Simulation summary

| formula | case | functional | S at carrier concentration 1e+18 cm⁻³ and T = 600 K [uV/K] | S at carrier concentration 1e+19 cm⁻³ and T = 600 K [uV/K] | S at carrier concentration 1e+20 cm⁻³ and T = 600 K [uV/K] | S at carrier concentration 1e+21 cm⁻³ and T = 600 K [uV/K] |
|---|---|---|---|---|---|---|
| D022 niobium trialuminide | conduction electrons | HSE06 + spin-orbit coupling | 8 | 7 | 5 | -24 |